Simulation summary

TiN (Pm-3m); PBEsol+DMFT; electronic specific heat coefficient 4.370 mJ/(mol K²) [lab value: TiN (Fm-3m): Sommerfeld coefficient 2.5 mJ/(mol K²) (low-temperature specific heat)]
Pt2Co7Ni (P3m1), at 20 gigapascals; PBEsol+DMFT; electronic specific heat coefficient 143.3 mJ/(mol K²)
Si3NbHf2N6 (P3m1); PBEsol+DMFT; electronic specific heat coefficient 7.97 mJ/(mol K²)
Pt7Ni (Fm-3m), +2% isotropic strain within the (001) plane; PBEsol+DMFT; electronic specific heat coefficient 31.904 mJ/(mol K²)
Co2Al3 (I4/mmm); PBEsol+DMFT; electronic specific heat coefficient 18.995 mJ/(mol K²)
BiNiO3 (Imma); PBEsol+DMFT; electronic specific heat coefficient 13.250 mJ/(mol K²)
Co2O (Pnnm); PBEsol+DMFT; electronic specific heat coefficient 66.33 mJ/(mol K²)
ZrNiGe (Pnma); PBEsol+DMFT; electronic specific heat coefficient 1.782 mJ/(mol K²)
CrV2ScN (P4/mmm); PBEsol+DMFT; electronic specific heat coefficient 12.620 mJ/(mol K²)
LaRuIrAs2 (I-4m2); PBEsol+DMFT; electronic specific heat coefficient 5.655 mJ/(mol K²)
Ru2PdSi2 (P4/mbm); PBEsol+DMFT; electronic specific heat coefficient 6.445 mJ/(mol K²)
ScCoC2 (Amm2); PBEsol+DMFT; electronic specific heat coefficient 4.784 mJ/(mol K²)
CrMoNi8 (P4/m); PBEsol+DMFT; electronic specific heat coefficient 48.47 mJ/(mol K²)
Ni6AlSe2 (I4mm); PBEsol+DMFT; electronic specific heat coefficient 20.511 mJ/(mol K²)
ordered W0.5Mo0.5Pt (Cmmm); PBEsol+DMFT; electronic specific heat coefficient 4.226 mJ/(mol K²)
RuPd4NiSi3 (Amm2); PBEsol+DMFT; electronic specific heat coefficient 10.854 mJ/(mol K²)
Co3Cu2Ni (C2/m), on the lattice of Co3Cu2Al; PBEsol+DMFT; electronic specific heat coefficient 125.10 mJ/(mol K²)
Ba2MoO4 (I4/mmm); PBEsol+DMFT; electronic specific heat coefficient 13.958 mJ/(mol K²)
HfV2WN4 (Pmm2), using the HfNb2WN4 cell parameters; PBEsol+DMFT; electronic specific heat coefficient 14.680 mJ/(mol K²)
CoV (Pm-3m); PBEsol+DMFT; electronic specific heat coefficient 28.74 mJ/(mol K²)
AlMoPt6 (P4/mmm); PBEsol+DMFT; electronic specific heat coefficient 17.408 mJ/(mol K²)
TaMoSi3C5 (P3m1); PBEsol+DMFT; electronic specific heat coefficient 5.92 mJ/(mol K²)
CoPtNi6 (P-6m2); PBEsol+DMFT; electronic specific heat coefficient 183.12 mJ/(mol K²)
TaMn2Si (110) surface (Fm-3m), 6.2-Å-thick slab; PBEsol+DMFT; electronic specific heat coefficient 37.920 mJ/(mol K²)